According to r2SCAN, Reuss's bound at 300 K, Ge₄Nd₄PbSnZn₁₂ (Pm) has a Reuss bulk modulus at 300 K by r2SCAN of 72.6 GPa.